First-principles data

Crystal; Space group; Functional; Result
La₂LuYTi₄O₁₀S₄; Amm2, No. 38; DFT-r2SCAN; "cell volume V 678.9 Å³; number of formula units Z 2"
Ca₂ZnAl₆; C2/m, No. 12; PET-MAD-S 1.6 (machine-learned potential); "cell volume V 359.6 Å³; number of atoms in the cell 18"
BaS₂O₇; P1̄, No. 2; DFT-PBE; "cell volume V 431.6 Å³; number of atoms in the cell 20"
CaWF₆; Fm3̄m, No. 225; rSCAN; "cell volume V 597.5 Å³; number of formula units Z 4"
monoclinic TlGaS₂; -; r2SCAN+rVV10; "cell volume V 1575 Å³; number of formula units Z 16"
NaAlS₂; R3̄m, No. 166; DFT-PBEsol; cell volume V (hexagonal axes, 12 atoms) 254.3 Å³
KFeSe₃; R3̄m, No. 166; DFT-PBEsol; "cell volume V (hexagonal axes) 719.2 Å³; number of formula units Z 6"
SnSi₂Ge₃; P3m1, No. 156; DFT-PBEsol; "cell volume V (6 atoms) 141.3 Å³; volume per atom 23.55 Å³"
ZrSiO4; P-4m2; DFT-PBEsol; "cell volume V 60.15 Å³; number of atoms in the cell 6"
Re₄As₅S₄; F4̄3m, No. 216; DFT-r2SCAN; "cell volume V 982.3 Å³; number of atoms in the cell 52; volume per atom 18.89 Å³"
Cs2AgCuTe2; P-6m2; DFT-HSE06; cell volume V (6 atoms) 219.0 Å³
MgMoCo; P4/nmm; DFT-r2SCAN; "cell volume V (Z = 2) 94.74 Å³; volume per atom 15.79 Å³"
TaAu₂; I4/mmm, No. 139; PET-OMAD-S (machine-learned potential); "cell volume V 101.2 Å³; number of atoms in the cell 6"
Nb₃Mo₃IrAl; R3, No. 146; BEEF-vdW; "cell volume V (hexagonal axes) 394.2 Å³; number of atoms in the cell 24"
CsNpO₄; P4/nmm, No. 129; DFT-r2SCAN; "cell volume V 214.6 Å³; number of formula units Z 2; volume per atom 17.88 Å³"
AuAgCd2; Fm-3m; vdW-DF-cx; "cell volume V 293.7 Å³; number of formula units Z 4"
YCu₃Sb₂; P3̄m1, No. 164; PET-OMAD-S (machine-learned potential); "cell volume V 110.1 Å³; number of formula units Z 1"
Zr6AgAuZn4; I4/mmm; DFT-PBEsol; "cell volume V (Z = 2) 436.9 Å³; volume per atom 18.21 Å³"
In₃PAs₂; Imm2, No. 44; GFN1-xTB (tight binding); "cell volume V 330.1 Å³; number of atoms in the cell 12; volume per atom 27.51 Å³"
Rb₄Au₂O; C2/m, No. 12; DFT-PBEsol; cell volume V (Z = 2) 446.4 Å³
HgHfI₆; R3̄, No. 148; DFT (LDA); cell volume V (hexagonal axes, 24 atoms) 821.4 Å³
SbPSO₇; P1, No. 1; r2SCAN+rVV10; "cell volume V 138.4 Å³; number of formula units Z 1"
Rb₃ErY₂Se₆; C2/m, No. 12; r2SCAN+rVV10; "cell volume V 718.1 Å³; number of atoms in the cell 24"
ordered In₀.₂₅Ga₀.₇₅P; Pmm2, No. 25; B1WC; "cell volume V 168.5 Å³; number of atoms in the cell 8"
CdZn₂SSe₂; Cm, No. 8; SevenNet-l3i5 (machine-learned potential); "cell volume V (12 atoms) 291.9 Å³; volume per atom 24.33 Å³"
BaCaBiBr; R3̄m, No. 166; DFT-r2SCAN; "cell volume V (hexagonal axes) 956.4 Å³; number of atoms in the cell 24"
Ta₃V; Fm3̄m, No. 225; DFT-PBEsol; "cell volume V 265.0 Å³; number of atoms in the cell 16"
PdCu₁₄Zn; Amm2, No. 38; DFT-r2SCAN; cell volume V (32 atoms) 377.9 Å³
Mg₅Zn₂O₇; C2/m, No. 12; DFT-r2SCAN; cell volume V (Z = 2) 263.7 Å³
hcp Ta; P63/mmc; SevenNet-l3i5 (machine-learned potential); cell volume V (2 atoms) 37.75 Å³
AuIn₂; Fm3̄m, No. 225; DFT-PBEsol; cell volume V (Z = 4) 280.3 Å³
Sr₆MgMo₃O₁₄; P1, No. 1; r2SCAN+U; "cell volume V (Z = 1) 324.2 Å³; volume per atom 13.51 Å³"